Ag5PdSn2 (space group I4/mmm) was studied in r2SCAN, where its volume of the unit cell (16 atoms) equals 292.3 Å³ and its volume per atom equals 18.27 Å³.
Within HSE06, Nb3CuRh2 (space group C2/m) is found to have a volume of the unit cell of 365.8 Å³, a number of formula units Z of 4 and a volume per atom of 15.24 Å³.
Within PBEsol, rhombohedral Ca2PI (space group R-3m) is found to have a volume of the unit cell (hexagonal axes) of 343.6 Å³, a number of atoms in the cell of 12 and a volume per atom of 28.63 Å³.
triclinic VCr2ZnO6 (space group P1) was studied in r²SCAN+U, where its volume of the unit cell equals 99.10 Å³, its number of formula units Z equals 1 and its volume per atom equals 9.910 Å³.
FePd2Ni5 (space group C2/m) was studied in SevenNet-0 (machine-learned potential), where its volume of the unit cell equals 198.1 Å³ and its number of atoms in the cell equals 16.
Within r2SCAN, cubic Ni2Tl2O7 (space group Fd-3m) is found to have a volume of the unit cell (88 atoms) of 937.2 Å³.
orthorhombic In3AuNi2 (space group Cmmm) was studied in PBE, where its volume of the unit cell equals 232.7 Å³ and its number of atoms in the cell equals 12.
Within SevenNet-l3i5 (machine-learned potential), MgZn13 (space group Fm-3c) is found to have a volume of the unit cell of 1834 Å³, a number of formula units Z of 8 and a volume per atom of 16.38 Å³.
Within vdW-DF-cx, orthorhombic NbCa3N3 (space group Cmcm) is found to have a volume of the unit cell of 471.2 Å³, a number of formula units Z of 4 and a volume per atom of 16.83 Å³.
Within r2SCAN, Sc3InGa2N6 (space group P3m1) is found to have a volume of the unit cell (12 atoms) of 130.9 Å³.
Within MS-B86bl, tetragonal Y2AsBi (space group P4/mmm) is found to have a volume of the unit cell of 113.0 Å³ and a number of formula units Z of 1.
KAgTiF6 (space group P312) was studied in HSE06, where its volume of the unit cell (9 atoms) equals 162.4 Å³.
rhombohedral ZnMg3O4 (space group R-3m) was studied in PBEsol, where its volume of the unit cell (hexagonal axes) equals 226.9 Å³, its number of formula units Z equals 3 and its volume per atom equals 9.452 Å³.
orthorhombic Au2Nb (space group Cmmm) was studied in HSE12s, where its volume of the unit cell (6 atoms) equals 102.4 Å³.
cubic K2Te (space group Fm-3m) was studied in r²SCANh, where its volume of the unit cell (12 atoms) equals 547.2 Å³ and its volume per atom equals 45.60 Å³.
monoclinic AlAg8 (space group C2/m) was studied in TM, where its volume of the unit cell (18 atoms) equals 298.6 Å³ and its volume per atom equals 16.59 Å³.